Calculated properties

r2SCAN predicts that CrVO(PO4) in C2/c has a volumetric mass density of 4.06 g cm⁻³, an energy relative to the most stable decomposition products of 12 meV per atom and an atomisation energy per atom of 5.67 eV atom⁻¹.
r2SCAN predicts that Mg3ScN3 (magnesium scandium nitride) in P-31m has a volumetric mass density of 3.10 g cm⁻³, an energy relative to the most stable decomposition products of 302 meV per atom and an atomisation energy per atom of 4.34 eV atom⁻¹.